Calculated properties

## LaMn₂As₂ (space group I4/mmm, tetragonal)
r2SCAN meta-GGA results
net spin moment: 0.00 μB/atom

## SrAc₂Se₄ (space group I4̄2d, tetragonal)
r²SCAN+rVV10 results
formation energy relative to the convex hull: 0.0 meV atom⁻¹
cohesive energy Ec: 5.33 eV atom⁻¹
volumetric mass density: 7.01 g/cm3
spin-orbit-corrected formation energy per atom: -2.407 eV atom⁻¹

## Ti4InC2 (space group R-3m)
r2SCAN meta-GGA results
number of electrons in occupied 3d states per Ti atom: 2.8
mean energy of the filled titanium 3d states measured from the Fermi level: -2.17 eV
number of electrons in occupied 5s states per In atom: 1.2
mean energy of the filled indium 5s states measured from the Fermi level: -5.65 eV
number of electrons in occupied 5p states per In atom: 2.4
mean energy of the filled indium 5p states measured from the Fermi level: -3.02 eV

## NaZn3(CO3)4 (space group R32)
r2SCAN meta-GGA results
net spin moment: 0.05 μB/atom